Compound; Space group; Functional; Colour CIELAB (L*); Colour CIELAB (a*); Colour CIELAB (b*); Colour CIELAB (C*)
Sc3Pd2Pt; P-3m1; DFT-r2SCAN; 73; 4; 31; 31
Cu-Ga compound CuGa4; #65; DFT-r2SCAN; 91; 0.00; -2; 2
Pd4BiAs2 (palladium bismuth arsenide); #136; DFT-r2SCAN; 81; 1; 7; 7
Hf2RuSi2 (hafnium ruthenium silicide); #12; DFT-r2SCAN; 75; 0.00; 1; 1
Pd3GaBi2; Cmc21; DFT-r2SCAN; 82; 1; 3; 4
Y-Ru-Au compound Y4RuAu3; #123; DFT-r2SCAN; 76; -6; 17; 18
Sr-Ag-Au compound Sr8Ag3Au2; #65; DFT-r2SCAN; 83; 4; 12; 13
Ca-La-Rh compound CaLa2Rh2; #127; DFT-r2SCAN; 78; 1; -3; 4
Y-Al compound Y17Al12; #217; DFT-r2SCAN; 80; 0.00; 2; 2
Sc2HfIr3; P4/mmm; DFT-r2SCAN; 74; 7; 10; 12
LaNi2Ge; P63/mmc; DFT-r2SCAN; 76; 0.00; 7; 7
Sn3Bi2Sb6 (tin bismuth antimonide); #166; r2SCAN+rVV10; 93; -1; 0.00; 1
In-Ga compound InGa2; #194; DFT-r2SCAN; 97; 0.00; 0.00; 0.00
Ti3MoC3 (titanium molybdenum carbide); #63; DFT-r2SCAN; 75; 1; 2; 3
Sc4SiAsS2; #10; DFT-r2SCAN; 69; 0.00; 5; 5
ThFe4Al8; I4/mmm; DFT-r2SCAN; 79; 1; 1; 1
Rb3CoAg2H9 (rubidium cobalt silver hydride); #166; DFT-r2SCAN; 42; 7; -11; 13
TaCo4B2 (tantalum cobalt boride); #65; DFT-r2SCAN; 81; 2; 0.00; 2
Ru-Rh-Pt compound Ru4RhPt4; #139; DFT-r2SCAN; 91; 1; 2; 3
LaY6Se8 (lanthanum yttrium selenide); #225; r2SCAN+rVV10; 40; 29; -1; 29
Sc-Zr-Ir-Pt compound ScZrIrPt; #216; DFT-r2SCAN; 71; 18; 20; 27
W-Pt-Au compound WPt6Au; #123; DFT-r2SCAN; 87; 0.00; 1; 1
Ti4FeIr; P4/mmm; DFT-r2SCAN; 81; -1; 3; 3
LiNi2P2; I4/mmm; DFT-r2SCAN; 71; 5; 9; 10
BaAu10In2; Fmmm; DFT-r2SCAN; 88; -3; 10; 10
Ca2Pd4Sn3As (calcium palladium tin arsenide); #115; DFT-r2SCAN; 83; -1; 24; 24
Mg-Pd-Au compound Mg2Pd2Au7; #71; DFT-r2SCAN; 80; 3; 3; 4
Sr2Al2Br (strontium aluminum bromide); #166; r2SCAN+rVV10; 73; 0.00; 10; 10
YSc2Cu4Ge4 (yttrium scandium copper germanide); #71; DFT-r2SCAN; 76; 0.00; 0.00; 0.00
CeRhSi3 (cerium rhodium silicide); #107; DFT-r2SCAN; 78; 2; 4; 4
Ta-Co-Ir-Cu compound TaCoIrCu; #216; DFT-r2SCAN; 77; 0.00; 5; 5
Ta2PdSe4S2; #12; r2SCAN+rVV10; 66; 0.00; -2; 2